Simulation summary

compound  symmetry  system  functional  remark  result  observed
AlNb2C2  Immm  -  DFT (r2SCAN)  -  density of states N(E) averaged over approximately EF ± 0.2 eV 0.408 states/eV per atom  -
C13H17Cl2NO  No. 4  -  r2SCAN+rVV10  -  EFG Vzz (O) -17.4 ×10²¹ V/m²; ηQ(O) 0.29; modulus of the oxygen nuclear quadrupole coupling e²Qq/h 10.8 MHz; highest zero-field quadrupole resonance frequency of the O nuclei 3.18 MHz; EFG Vzz (N) 2.69 ×10²¹ V/m²; ηQ(N) 0.88  -
orthorhombic chromium(III) vanadate  No. 63  -  r2SCAN+U  -  elastic constant C44 81.6 GPa; elastic constant C55 64.0 GPa; elastic constant C66 56.0 GPa  -
Pu2HBr3  No. 12  -  r2SCAN+U  -  EFG Vzz (H) 0.03 ×10²¹ V/m²  -
Sn2TiS3Se3  R3  -  DFT-PBEsol  doubtful: it includes the strain energy of another functional's geometry  enthalpy of formation -0.59 eV/atom  -
LiTaSe3  No. 161  -  M11  -  calculated minimum direct energy gap 5.129 eV  -
Ba3GaO  Pm-3m  -  OFR2  -  enthalpy of formation -1.23 eV/atom  -
ZnGeN2  R-3m  -  BLYP  -  calculated Eg 0.74 eV  ZnGeN2 (orthorhombic, Pna21): band gap 3.3 eV (direct)
Ta4Cr3  No. 191  uniaxial [0001] strain of +1.2%  HISS+SOC  -  volume 15.3 Å³ per atom  -
Ba2LuInSe5  No. 36  -  r2SCAN+rVV10  -  mean Ba on-site force constant 70 N/m; mean Lu on-site force constant 115 N/m; mean In on-site force constant 142 N/m; mean Se on-site force constant 92 N/m  -
Y3GaSe2  No. 71  at p = 6 GPa  optB86b-vdW  -  density of states N(E) averaged over approximately EF ± 0.2 eV 0.226 states/eV per atom  -
La3Mg3PtIn2  No. 189  -  DFT (r2SCAN)  -  total DOS at the Fermi energy calculated with SOC 0.95 per eV per atom  -
BaPb2Br5Cl  No. 8  -  DFT-PBEsol  -  lowest zone-center optical phonon frequency (negative if imaginary) 29.97 cm^-1; average electronic part of the relative permittivity 4.293; static refractive index n(0) averaged over directions 2.072  -
Mg3Pd6Cu  No. 11  -  DFT (r2SCAN)  -  DOS(EF) 0.24 per eV per atom  -
Li3Ca2PN4  No. 12  -  DFT (r2SCAN)  -  D_calc 2.84 g/cm³; E_compound − E_competing phases 33 meV/atom; cohesive energy Ec 4.14 eV/atom  -
Zr5Te  No. 12  -  DFT (r2SCAN)  metallic, and in good metals electrons carry most of the heat  Pugh ratio (K/G) 3.32; longitudinal sound velocity 4.37 km/s; transverse speed of sound 2.03 km/s; mean acoustic wave velocity 2.28 km/s; θD 239 K; minimal lattice thermal conductivity (k_min) 0.58 W/m·K  -
V4Ru5Ga  No. 123  -  r2SCAN with spin–orbit coupling  -  anisotropy constant K 0.14 MJ/m³; MCA energy 0.029 meV per magnetic atom; magnetocrystalline anisotropy field μ₀H_A 1.7 T; magnetic hardness parameter 2.05; theoretical maximum energy product 8 kJ/m³; total spin magnetisation (μ₀M_spin) 0.21 T  -
Ca3N2 (tricalcium dinitride)  No. 164  -  DFT (r2SCAN)  -  ΔE_hull 87 meV/atom; cohesive energy Ec 4.03 eV/atom; D_calc 2.87 g/cm³  Ca3N2 (γ): density 2.63 g/cm³ (X-ray)
BaMgAu2V2O8  No. 147  in the BaMgAg2V2O8 lattice  hybrid DFT (HSE06)  -  calculated minimum direct energy gap 3.697 eV  -
BaSr3Sc2Ga2O10  No. 40  -  DFT (r2SCAN)  -  volume 15.4 Å³ per atom  -
HfFe2Al10  Cmcm  -  DFT (r2SCAN)  -  average Bader volume per Hf atom 16.2 Å^3; average Bader volume per Fe atom 30.7 Å^3; average Bader volume per Al atom 11.3 Å^3  -
amorphous Sr0.6Hf0.4O1.4 on GaN  -  -  dielectric-dependent PBE0  a learned potential made the glass  calculated insulator band gap 5.570 eV  -
TiPd2  No. 139  -  MACE-MPA-0 (machine-learned potential)  -  enthalpy of formation -0.63 eV/atom  -
Sc5RhAg4  No. 123  -  DFT (r2SCAN)  -  average Bader charge of Sc 1.55 e; average Bader charge of Rh -1.83 e; average Bader charge of Ag -1.49 e  -